Calculated properties

Sm2O2Te in I4/mmm, at 300 K by r2SCAN → phonon frequency below which 50% of the heat is carried 76 cm⁻¹, phonon frequency below which 90% of the heat is carried 399 cm⁻¹
CeHf7O16 in P1, at 600 K by r2SCAN → phonon frequency below which 50% of the heat is carried 53 cm⁻¹, phonon frequency below which 90% of the heat is carried 179 cm⁻¹
AgMnCrS4 in Imma, at 300 K by r2SCAN → phonon frequency below which 50% of the heat is carried 47 cm⁻¹, phonon frequency below which 90% of the heat is carried 163 cm⁻¹
Ba2CaSi4B2O14 in I-42m, at 300 K by r2SCAN → phonon frequency below which 50% of the heat is carried 54 cm⁻¹
PtSnS4 in C2/m, at 300 K by r2SCAN+rVV10 → phonon frequency below which 50% of the heat is carried 66 cm⁻¹, phonon frequency below which 90% of the heat is carried 123 cm⁻¹
CuGeF6 in P-1, at 300 K by r2SCAN → phonon frequency below which 50% of the heat is carried 68 cm⁻¹, phonon frequency below which 90% of the heat is carried 253 cm⁻¹
PbBi2CdO6 in R3, at 300 K by r2SCAN → phonon frequency below which 50% of the heat is carried 38 cm⁻¹, phonon frequency below which 90% of the heat is carried 122 cm⁻¹
Ba2Zr3O8 in C2/m, at 300 K by r2SCAN → phonon frequency below which 50% of the heat is carried 50 cm⁻¹, phonon frequency below which 90% of the heat is carried 158 cm⁻¹
Ba2Yb(BO3)2Cl in P21/m, at 600 K by r2SCAN → phonon frequency below which 50% of the heat is carried 44 cm⁻¹, phonon frequency below which 90% of the heat is carried 219 cm⁻¹
T′-Pr2CuO4 in I4/mmm, at 300 K by r2SCAN → phonon frequency below which 50% of the heat is carried 86 cm⁻¹, phonon frequency below which 90% of the heat is carried 394 cm⁻¹
Mn2VO3(PO4) in Cm, at 300 K by r2SCAN+U → phonon frequency below which 50% of the heat is carried 70 cm⁻¹, phonon frequency below which 90% of the heat is carried 203 cm⁻¹
PdGaF6 in P-1, at 300 K by r2SCAN → phonon frequency below which 50% of the heat is carried 64 cm⁻¹, phonon frequency below which 90% of the heat is carried 144 cm⁻¹
Sc2(SeO3)2(SeO4) in P21/c, at 300 K by r2SCAN → phonon frequency below which 50% of the heat is carried 46 cm⁻¹, phonon frequency below which 90% of the heat is carried 666 cm⁻¹
Ga8As7P in F-43m, at 600 K by r2SCAN → phonon frequency below which 50% of the heat is carried 48 cm⁻¹, phonon frequency below which 90% of the heat is carried 109 cm⁻¹
BaCaFeF7 in P2/c, at 300 K by r2SCAN+U → phonon frequency below which 50% of the heat is carried 45 cm⁻¹, phonon frequency below which 90% of the heat is carried 268 cm⁻¹
SrPd3O6 in Cmmm, at 300 K by r2SCAN → phonon frequency below which 50% of the heat is carried 71 cm⁻¹, phonon frequency below which 90% of the heat is carried 207 cm⁻¹
melilite-type Sm2Be2GeO7, at 600 K by r2SCAN → phonon frequency below which 50% of the heat is carried 53 cm⁻¹, phonon frequency below which 90% of the heat is carried 178 cm⁻¹
BaSr3Bi2O in I4mm, at 600 K by r2SCAN+rVV10 → phonon frequency below which 50% of the heat is carried 39 cm⁻¹, phonon frequency below which 90% of the heat is carried 117 cm⁻¹
CmHCl2 in R3m, at 300 K by r2SCAN+rVV10 → phonon frequency below which 50% of the heat is carried 53 cm⁻¹, phonon frequency below which 90% of the heat is carried 107 cm⁻¹
Ca2V3O8 in C2/m, at 300 K by r2SCAN+U → phonon frequency below which 50% of the heat is carried 73 cm⁻¹, phonon frequency below which 90% of the heat is carried 204 cm⁻¹
Sr3Ta6Si4O26 in P-62m, at 300 K by r2SCAN → phonon frequency below which 50% of the heat is carried 131 cm⁻¹, phonon frequency below which 90% of the heat is carried 657 cm⁻¹
Fe2Pt2O7 in Fd-3m, at 600 K by r2SCAN+U → phonon frequency below which 50% of the heat is carried 56 cm⁻¹, phonon frequency below which 90% of the heat is carried 172 cm⁻¹
GdScS3 in Pnma, at 600 K by r2SCAN → phonon frequency below which 50% of the heat is carried 49 cm⁻¹, phonon frequency below which 90% of the heat is carried 239 cm⁻¹
Sr2Si5N8 in Pmn21, at 600 K by r2SCAN → phonon frequency below which 50% of the heat is carried 303 cm⁻¹, phonon frequency below which 90% of the heat is carried 685 cm⁻¹